We ran r²SCAN on Sc3Ir4In [Im-3m, No. 229] and found that its unit-cell volume (Z = 2) is 264.2 Å³.